Calculated properties

| Formula | Space group | System | Theory | Remark | Result |
|---|---|---|---|---|---|
| La₆As₃TeSe₂ | C2/m | - | r2SCAN+rVV10 | - | 5d orbital population per La atom (occupied states) 2.0; 4f orbital population per La atom (occupied states) 0.2; barycentre of the filled part of the La 4f band referenced to the Fermi energy -2.31 eV; 4s orbital population per As atom (occupied states) 1.5; barycentre of the filled part of the As 4s band referenced to the Fermi energy -10.59 eV; 4p orbital population per As atom (occupied states) 3.7 |
| B2 MgSc | - | - | r²SCAN | - | average atomic basin volume of scandium from Bader analysis 18.4 Å^3; average atomic basin volume of magnesium from Bader analysis 28.2 Å^3 |
| C₁₆H₁₀ZnN₄O₂ | P1̄ | - | PET-OMAD-S+D3(BJ) (machine-learned potential) | doubtful: it relaxed to a cell whose proportions differ from the given one's by over 8%; without LO-TO splitting | ω_max(Γ) 3109 cm^-1 |
| K2Zn2Te2S | C2/m | - | r2SCAN+rVV10 | - | m*h,b 0.24 m_e; hole mass along an axis tilted 9° from [101̄] 3.7 m_e; hole mass along an axis tilted 24° from [101] 6.3 m_e |
| TiPtO₄ | I4₁md | - | r²SCAN | - | electronic part of the relative permittivity (εel) 8.42; ionic permittivity 27.8; optical refractive index 2.90; refractive index anisotropy (Δn) 0.253; reflectance in the transparent region below the gap 0.238; optical polarizability 10.9 Å³ per formula unit |
| 4H-SiC | - | S–B defect pair (S_C–B_C) | HSE | - | magnetic moment (q = +1) 0 Bohr magnetons; magnetic moment (q = 0) 1 Bohr magnetons; magnetic moment (q = -1) 0 Bohr magnetons |
| Zn₀.₂₅Mn₀.₇₅Pd | P4/mmm | random substitutional alloy | r²SCAN | - | mean absolute spin magnetic moment within Mn atomic spheres 4.11 Bohr magnetons |
| HfI₂Cl₂ | P2/c | - | r2SCAN+rVV10 | - | electron mass 16° off the [101] direction 2.2 m_e; me*[010] 3.8 m_e; electron mass 14° off the [101̄] direction 4.2 m_e |
| MnZrNbO6 | P42nm | - | r2SCAN+U | - | E_hull 55 meV atom⁻¹; ρ 5.25 g/cm^3 |
| ordered Si₂.₅Ge₀.₅C₂ | Imm2 | uniaxial strain ε = +2% along [100] | PET-MAD-S 1.6 (machine-learned potential) | - | mean atomic volume 12.0 Å³/atom |
| FeNb₃B₇ | Cmcm | - | r²SCAN | - | average atomic basin volume of niobium from Bader analysis 11.8 Å^3; average atomic basin volume of iron from Bader analysis 8.7 Å^3; average atomic basin volume of boron from Bader analysis 7.9 Å^3 |
| ZnCa₄O₅ | I4 | - | HSE | - | computed smallest valence-to-conduction band gap at the same k-point 4.908 eV |
| La3Zn4Ga4 | Immm | - | r²SCAN | - | ⟨ε2^inter⟩ (800–2500 nm) 32 |
| Co3RhPt4 | Pmma | - | r²SCAN | - | DOS at EF with SOC 0.81 per eV per atom; atomisation energy per atom including spin-orbit effects 5.06 eV/atom |
| CuCoCrF6 | P-31c | - | r2SCAN+U | - | net magnetization 0.65 T |
| ordered GeSe₀.₂₅Te₀.₇₅ | P4/mmm | - | PET-OMAD-S (machine-learned potential) | - | minimum optical phonon frequency ω_min at the Γ point (imaginary modes negative) -102.4 cm^-1 |
| Ba₁₀Sb₄O₃ | I4/mmm | - | r2SCAN+rVV10 | - | 5p orbital population per Ba atom (occupied states) 5.9; barycentre of the filled part of the Ba 5p band referenced to the Fermi energy -14.72 eV; 5s orbital population per Sb atom (occupied states) 1.8; barycentre of the filled part of the Sb 5s band referenced to the Fermi energy -9.26 eV; 5p orbital population per Sb atom (occupied states) 4.8; barycentre of the filled part of the Sb 5p band referenced to the Fermi energy -2.49 eV |
| GdAl22O34 | P-1 | - | r²SCAN | - | EFG tensor eigenvalue Vzz for Gd -25.1 ×10²¹ V/m²; EFG asymmetry parameter η at the Gd site 0.23; Gd NQCC (absolute value) 771 MHz; highest zero-field quadrupole resonance frequency of the Gd nuclei 389 MHz |
| C₁₆H₃₈N₄O₄ | P1̄ | - | r2SCAN+rVV10 | - | VB1–VB2 splitting 0.04 eV |
| V₃LiCs₂F₁₂ | R3̄ | - | r2SCAN+U | - | E_hull 0.0 meV atom⁻¹; ρ 3.90 g/cm^3 |
| InAlSn2 | P4/mmm | - | r²SCAN | - | dNN(Al–Sn) 3.03 Å; first-neighbor distance r(In–In) 3.39 Å |
| Co₉VNb₂ | P4/mmm | - | r²SCAN | - | C11 309 GPa; C12 181 GPa; C13 196 GPa; C33 301 GPa; C44 167 GPa; C66 165 GPa |
| Li(NH3)At | P21 | - | r2SCAN+rVV10 | - | E_hull 0.0 meV atom⁻¹; ρ 3.83 g/cm^3; ΔEf with SOC -0.647 eV/atom |
| Ni₂MnY | R3̄m | - | r²SCAN | - | L* (CIELAB colour) 80; CIELAB a* 2; CIE b* 1; chroma in the CIE L*a*b* colour space 2 |